Calculated properties

Crystal	Space group	Case	Theory	Result
SrCu7Zn5 intermetallic	Imm2	-	DFT-r2SCAN	interband part of Im ε(ω) at a photon energy of 0.5 eV 108; interband part of Im ε(ω) at a photon energy of 0.75 eV 58; interband part of Im ε(ω) at a photon energy of 1 eV 50; interband part of Im ε(ω) at a photon energy of 1.25 eV 41; interband part of Im ε(ω) at a photon energy of 1.5 eV 25; interband part of Im ε(ω) at a photon energy of 2 eV 11
MgAu(110) [Pm-3m]/InPS4(100) [I-4] interface	-	-	r2SCAN+rVV10	minimum interfacial distance 2.39 Å; interface dipole potential -1.49 eV
Ga2SbAs	I-42d	(001) surface, ending in half a plane of Ga over SbAs	r2SCAN+rVV10	surface energy σ 0.96 J/m^2
TaMo3Ni2	Fmm2	-	DFT-HSE06	lowest zone-center optical phonon frequency (negative if imaginary) 75.78 cm^-1